| Compound | Space group | Method | Remark | Result |
|---|---|---|---|---|
| AgTlS2 | Amm2 | DFT-r2SCAN | - | volume of the unit cell 827.2 Å³; number of atoms in the cell 32; volume per atom 25.85 Å³ |
| BaSbSe$_{2}$F | No. 14 | rVV10 | - | volume of the unit cell 553.9 Å³; number of atoms in the cell 20 |
| AlB$_{3}$As$_{4}$ | No. 215 | PET-OMat-S (machine-learned potential) | - | volume of the unit cell (Z = 1) 131.0 Å³; volume per atom 16.38 Å³ |
| FeZn5 | R32 | DFT-r2SCAN | not the ground state | volume of the unit cell (hexagonal axes, Z = 3) 245.2 Å³ |